Simulation summary

Calculations on rhombohedral LaCuSe3 (space group R-3c) with LDA yield a conventional cell volume (hexagonal axes) of 631.3 Å³, a number of formula units Z of 6 and a volume per atom of 21.04 Å³.

Calculations on CdCl2 (space group R-3m) with r2SCAN+D3(BJ) yield a unit cell volume (hexagonal axes) of 446.9 Å³ and a number of atoms in the cell of 18.

Calculations on tetragonal Ni5PtCo2 (space group I4/mmm) with r²SCAN yield a cell volume (Z = 2) of 182.1 Å³.

With r²SCAN, we obtain for monoclinic ScNi2Pd2H4 (space group C2/m) a cell volume V of 158.0 Å³ and a number of formula units Z of 2.

Calculations on monoclinic ordered PbS0.75Te0.25 (space group C2/m) with LDA yield a unit cell volume (16 atoms) of 419.9 Å³ and a volume per atom of 26.24 Å³.

With MACE-MPA-0 (machine-learned potential), we obtain for tetragonal MgPbTi2O6 (space group I4mm) a volume of the unit cell (20 atoms) of 279.2 Å³.

With rigid-ion Morse (force field), we obtain for tetragonal Zr3SiO8 (space group I-42m) a conventional cell volume of 262.1 Å³ and a number of atoms in the cell of 24.

With PBE, we obtain for hexagonal SmPdAs (space group P-62m) a unit-cell volume of 183.7 Å³, a number of formula units Z of 3 and a volume per atom of 20.41 Å³.

Calculations on tetragonal CdGa2 (space group I4_1/amd) with r²SCAN yield a unit-cell volume (Z = 4) of 242.5 Å³ and a volume per atom of 20.21 Å³.

With r²SCAN, we obtain for tetragonal Fe2PdAg (space group I4/mmm) a volume of the unit cell of 113.9 Å³ and a number of atoms in the cell of 8.

Calculations on tetragonal NbRh3Ga2 (space group P4/mmm) with r²SCAN yield a cell volume V of 85.26 Å³, a number of atoms in the cell of 6 and a volume per atom of 14.21 Å³.

Calculations on Cd2SeTe (space group R3m) with PBE+D3(BJ) yield a cell volume (hexagonal axes) of 373.9 Å³ and a number of formula units Z of 3.